DFT results

1. MgNiSn4 intermetallic (I4/mcm): r2SCAN meta-GGA ε2^inter(0.5 eV) 103, ε2^inter(0.75 eV) 73, ε2^inter(1 eV) 46, ε2^inter(1.25 eV) 38, ε2^inter(1.5 eV) 36, ε2^inter(2 eV) 36
2. BaPd6As2 (barium palladium arsenide) (P4/mmm): r2SCAN meta-GGA ε2^inter(0.5 eV) 47, ε2^inter(0.75 eV) 50, ε2^inter(1 eV) 36, ε2^inter(1.25 eV) 29, ε2^inter(1.5 eV) 28, ε2^inter(2 eV) 20
3. Ta2NbMo5 intermetallic (I4/mmm): r2SCAN meta-GGA ε2^inter(0.5 eV) 34, ε2^inter(0.75 eV) 33, ε2^inter(1 eV) 31, ε2^inter(1.25 eV) 34, ε2^inter(1.5 eV) 33, ε2^inter(2 eV) 20
4. MnRh3Zn3 intermetallic (R-3m): r2SCAN meta-GGA ε2^inter(0.5 eV) 55, ε2^inter(0.75 eV) 33, ε2^inter(1 eV) 22, ε2^inter(1.25 eV) 20, ε2^inter(1.5 eV) 20, ε2^inter(2 eV) 24
5. SrPt2Bi2 intermetallic (P4/nmm): r2SCAN+rVV10 ε2^inter(3 eV) 10, ε2^inter(5 eV) 8.3
6. Zr2Te (zirconium telluride) (C2/m): r2SCAN+rVV10 ε2^inter(0.5 eV) 54, ε2^inter(0.75 eV) 36, ε2^inter(1 eV) 25, ε2^inter(1.25 eV) 21, ε2^inter(1.5 eV) 19, ε2^inter(2 eV) 15
7. Au6ZnGa intermetallic (P-1): r2SCAN meta-GGA ε2^inter(0.5 eV) 79, ε2^inter(0.75 eV) 68, ε2^inter(1 eV) 52, ε2^inter(1.25 eV) 42, ε2^inter(1.5 eV) 30, ε2^inter(2 eV) 15
8. La3YRu8P8 (P4/mmm): r2SCAN meta-GGA ε2^inter(3 eV) 12, ε2^inter(5 eV) 10
9. Ta4NbSn2 intermetallic (R-3m): r2SCAN meta-GGA ε2^inter(3 eV) 19, ε2^inter(5 eV) 14
10. Mg2Ni3Si5 (magnesium nickel silicide) (Cmc2_1): r2SCAN meta-GGA ε2^inter(3 eV) 21, ε2^inter(5 eV) 10
11. Zr4NiP (zirconium nickel phosphide) (P4/mcc): r2SCAN meta-GGA ε2^inter(3 eV) 14, ε2^inter(5 eV) 8.7
12. NbPt14Zn intermetallic (P4/mmm): r2SCAN meta-GGA ε2^inter(3 eV) 14, ε2^inter(5 eV) 6.1
13. VAl intermetallic (Pmma): r2SCAN meta-GGA ε2^inter(0.5 eV) 75, ε2^inter(0.75 eV) 43, ε2^inter(1 eV) 29, ε2^inter(1.25 eV) 32, ε2^inter(1.5 eV) 23, ε2^inter(2 eV) 20
14. Pr3InO (praseodymium indium oxide) (Pm-3m): r2SCAN meta-GGA ε2^inter(3 eV) 7.9, ε2^inter(5 eV) 8.3
15. Pt2ZrAl intermetallic (Pnma): r2SCAN meta-GGA ε2^inter(3 eV) 17, ε2^inter(5 eV) 8.5
16. LaIrPdGe2 (lanthanum iridium palladium germanide) (P4/nmm): r2SCAN meta-GGA ε2^inter(0.5 eV) 42, ε2^inter(0.75 eV) 36, ε2^inter(1 eV) 27, ε2^inter(1.25 eV) 21, ε2^inter(1.5 eV) 20, ε2^inter(2 eV) 14